DFT results

r2SCAN+rVV10 run on orthorhombic AuAgSr2P2 in Pmma, #51 finished: calculated density = 6.57 g/cc, E_hull (compound itself excluded from the hull) = 5 meV per atom, cohesive energy = 3.96 eV/atom